TiFe5Al4 in P4/mmm by r2SCAN → field gradient Vzz (Ti) -0.11 ×10²¹ V/m², field gradient's asymmetry (Ti) 0.75, quadrupole coupling size (Ti) 0.667 MHz, highest NQR line (Ti) 0.134 MHz
Ba5Si2N6 in P212121 by TASK → computed excess of the least direct gap over the band gap in TASK 0.07 eV
CaBi2Ta2O9 in Cmc21, Bi-site Pb (Pb_{Bi}) by r²SCAN with HSE06 band edges → transition level above valence band (+1/-1) 1.28 eV, transition level below conduction band (+1/-1) 2.97 eV
Ba2Gd(BO3)2Cl in P21/m by r2SCAN → elastic constant (C44) 25.9 GPa, elastic constant (C55) 25.7 GPa, elastic constant (C66) 39.6 GPa, elastic constant (C15) -14.9 GPa, elastic constant (C25) -8.8 GPa, elastic constant (C35) -7.8 GPa
(100)-oriented Y3Au4Ga7 surface in C2/m by r2SCAN → work function 3.81 eV
RbPSe6 in Pca21 by r²SCAN+rVV10 shifted to the HSE06 gap → computed onset above band gap 0.02 eV, onset of direct absorption at 10 per μm 2.77 eV, direct absorption at 589 nm 0.00 per μm, efficiency of an ideal solar cell 0.5 μm thick by direct absorption 8.6 %
ScNb3Se6 in P63/mcm by r2SCAN → electron effective mass 0.54 electron masses
C30H22N4O8 in P-1 by r²SCAN+rVV10 → bulk modulus 24 GPa
YNiO2 in C2/m by r²SCAN+U → largest atomic moment 0.94 μB, magnetisation 0.00 T, lead of parallel spins over the best other order -3.7 meV per magnetic atom
Mg2CdSe2Te in Cmc21, -3% uniaxial strain along [100] by WC → volume 29.0 Å³ per atom
BaUP2S8 in P42/mbc, at 300 K by r²SCAN+rVV10 → frequency below which heat is carried (50%) 29 cm-1, frequency below which heat is carried (90%) 60 cm-1
FePO4 in P-1 by HSE06 → computed band gap 4.11 eV